We ran r²SCAN+rVV10 on NiGa₂Sb₃ (No. 156) and found that its unit cell volume is 1649 Å³ and its number of atoms in the cell is 72.

When silicon carbide (No. 136) is calculated with vdW-DF3-opt1, the volume of the unit cell is 86.97 Å³ and the number of formula units Z is 4.

When bcc gold is calculated with OFR2, the volume of the unit cell (2 atoms) is 34.41 Å³.

When Cu2CdGeSeSTe2 (Cm) is calculated with optPBE-vdW, the unit-cell volume (Z = 2) is 418.4 Å³.

When Li2HfWO6 (P4/m) is calculated with r2SCAN, the unit cell volume is 115.3 Å³ and the number of atoms in the cell is 10.

When PtVSbS6 (P-1) is calculated with r²SCAN+rVV10, the unit cell volume is 368.3 Å³ and the number of atoms in the cell is 18.

When KLaHf₂O₆ (No. 38) is calculated with PET-OMat-S (machine-learned potential), the cell volume is 281.5 Å³ and the number of atoms in the cell is 20.

We ran MACE-MPA-0 (machine-learned potential) on cesium hexachloropalladate(IV) (No. 225) and found that its unit cell volume (36 atoms) is 1213 Å³.

We ran TPSS on silica (No. 180) and found that its volume of the unit cell (9 atoms) is 125.8 Å³ and its volume per atom is 13.98 Å³.

We ran r²SCAN+U on Al₄Mo₆O₁₅ (No. 167) and found that its unit cell volume (hexagonal axes) is 1575 Å³ and its number of formula units Z is 6.

When LuAP (No. 167) is calculated with PBEsol+U+D4, the conventional cell volume (hexagonal axes) is 292.4 Å³ and the number of formula units Z is 6.

When Sr5(BO3)3Cl (C2221) is calculated with r2SCAN, the volume of the conventional unit cell (Z = 4) is 1057 Å³.

When TaWS4 (P-6m2) is calculated with optB86b-vdW, the unit-cell volume is 111.2 Å³ and the number of atoms in the cell is 6.

We ran TPSS on In₂AlBSb₄ (No. 38) and found that its volume of the unit cell is 472.0 Å³ and its number of formula units Z is 2.

We ran PET-OMat-S (machine-learned potential) on Hg4P6N12O (I-43m) and found that its unit-cell volume (46 atoms) is 610.9 Å³.

We ran PBE on Ga2AlSbAs2 (P3m1) and found that its volume of the unit cell is 156.1 Å³, its number of atoms in the cell is 6 and its volume per atom is 26.01 Å³.

We ran GFN1-xTB (tight binding) on InGa₃P₂As₂ (No. 6) and found that its volume of the unit cell is 188.9 Å³ and its number of atoms in the cell is 8.

When TiAl3 (P4/mmm) is calculated with HISS, the unit cell volume (4 atoms) is 64.77 Å³.

When LaBi₂ (No. 62) is calculated with PBEsol, the volume of the conventional unit cell is 370.1 Å³, the number of formula units Z is 4 and the volume per atom is 30.85 Å³.

We ran r2SCAN on SrVSbO₆ (No. 149) and found that its unit cell volume (Z = 1) is 123.2 Å³.

When NiCo₂Si₆ (No. 164) is calculated with PBEsol, the cell volume is 113.3 Å³, the number of atoms in the cell is 9 and the volume per atom is 12.59 Å³.

We ran r²SCAN+rVV10 on C₁₀H₄Br₄N₂ (No. 9) and found that its cell volume is 1192 Å³, its number of formula units Z is 4 and its volume per atom is 14.90 Å³.

When BeZnSn₂N₄ (No. 82) is calculated with r2SCAN, the cell volume is 195.7 Å³ and the number of atoms in the cell is 16.

We ran LDA on SrPt2As2 (I4/mmm) and found that its volume of the conventional unit cell (Z = 2) is 197.5 Å³ and its volume per atom is 19.75 Å³.

When CePd3Al5 (Cmcm) is calculated with r2SCAN, the cell volume is 661.3 Å³ and the number of atoms in the cell is 36.

When YThAsO₂ (No. 12) is calculated with r²SCAN+rVV10, the volume of the unit cell is 368.2 Å³, the number of atoms in the cell is 20 and the volume per atom is 18.41 Å³.

We ran SevenNet-l3i5 (machine-learned potential) on RhCoAl2 (P4/mmm) and found that its cell volume V is 50.79 Å³ and its number of atoms in the cell is 4.

When TaNbN2 (P3m1) is calculated with r2SCAN, the unit-cell volume (12 atoms) is 156.7 Å³.

When Ga₂AlN₃ (No. 146) is calculated with PBEsol, the volume of the conventional unit cell (hexagonal axes, Z = 6) is 398.3 Å³ and the volume per atom is 11.06 Å³.

When Zn₈Pb (No. 139) is calculated with PBEsol, the unit-cell volume (18 atoms) is 292.2 Å³.

When BaPt₄Mg (No. 216) is calculated with PET-OMat-S (machine-learned potential), the unit cell volume is 476.4 Å³ and the number of formula units Z is 4.

When B2 NbRu is calculated with PBE, the cell volume V is 31.88 Å³ and the number of atoms in the cell is 2.